Ba2MgC6O6N6 (R-3), La on Ba's site, in equilibrium with the phases into which the crystal would decompose
functional: r2SCAN with HSE06 band edges
remark: further charges may be stable
formation energy with Fermi level at valence band top (charge +1): -2.37 eV
formation energy with Fermi level at valence band top (charge -1): 7.46 eV

Ga3ScN4 (Cm), point defect N_i, in the growth that favours it most
functional: r2SCAN with HSE06 band edges
formation energy with Fermi level at valence band top (charge +3): 1.52 eV
formation energy with Fermi level at valence band top (charge +1): 2.75 eV
formation energy with Fermi level at valence band top (charge 0): 4.14 eV
formation energy with Fermi level at valence band top (charge -1): 6.28 eV